DFT results

Task: estimate the the Bethe-Salpeter equation (on r²SCAN's bands) result for KPO3 (Pnma) (gap: G0W0).
Answer: binding energy of the lowest singlet exciton by the Bethe-Salpeter equation 1.395 eV, height of the first bright exciton above the lowest singlet 0.000 meV, separation of the lowest singlet from the first that isn't dark 0.000 meV, total oscillator strength of the first bright exciton 0.23 per nm³, best-polarised oscillator strength of the first bright exciton 0.7 per nm³ and height of the lowest singlet exciton above the lowest triplet 199.9 meV

Task: estimate the r2SCAN result for delafossite PtCoO2.
Answer: formation energy -1.10 eV per atom

Q: What does PBEsol give for Ba2OS (R-3m) (remark: doubtful)?
A: The static dielectric constant is 38.0.

Task: estimate the PBEsol result for Ti2NbVN4 (Cmmm).
Answer: lowest optical phonon at the zone centre (negative if imaginary) 108.0 cm⁻¹

Task: estimate the r²SCAN+rVV10 result for Sr2Cu2PdO4Cl2 (I4/mmm).
Answer: density 4.93 g/cm³, energy above competing phases 80 meV/atom and cohesive energy 4.54 eV/atom

Q: What does r2SCAN give for K2InAlS4 (I-4)?
A: The density is 2.68 g/cm³, the energy above competing phases is 44 meV/atom and the cohesive energy is 3.74 eV/atom.

Experiment gives ZnO (P63mc) a shear modulus of 45.6 GPa (ceramic, pore-free) and a Young's modulus of 123 GPa (298 K, isotropic average from single-crystal elastic constants).
Q: What does PBEsol give for ZnO (F-43m)?
A: The shear modulus (Hill average) is 38.82 GPa, the Young's modulus (Hill average) is 106.9 GPa, the elastic constant C11 is 169.1 GPa, the elastic constant C12 is 132.3 GPa, the elastic constant C44 is 63.59 GPa and the highest zone-centre vibration of the computed cell is 529.0 cm⁻¹.

In experiments on TaC (Fm-3m), the density is 14.65 g/cm³ (cubic, single crystal, 298 K) and the cohesive energy is 1635 kJ/mol (B1).
Task: estimate the PBE result for B1 TaC.
Answer: density 14.30 g/cm³, energy above competing phases -10 meV/atom, cohesive energy 8.59 eV/atom and states at Fermi level 0.32 per eV per atom

Task: estimate the PBE+D3(BJ) result for HgZnS2 (R3m) (+3% biaxial strain in the (0001) plane).
Answer: energy relative to the unstrained cell 11.53 meV/atom and mean in-plane stress, positive in tension 2.870 GPa

Task: estimate the VASP (RPBE) result for Pt3Ag on Ir(111) at 180 °C and −0.3% strain.
Answer: d-band centre -2.35 eV, lowest exchange energy with the second layer 0.90 eV, C-O stretch of atop CO 2060 cm⁻¹ and CO coverage 0.14 ML

Q: What does a learned potential, Reuss's bound at 300 K, on a structure that the potential relaxed and DFT didn't give for YGeB (I41md)?
A: The Reuss bulk modulus at 300 K by a learned potential is 116.9 GPa.

Q: What does r2SCAN give for RbCu4HgP2 (I4/mmm)?
A: The highest vibration at Γ, without the longitudinal shift is 435 cm⁻¹ and the lowest optical vibration is -52 cm⁻¹.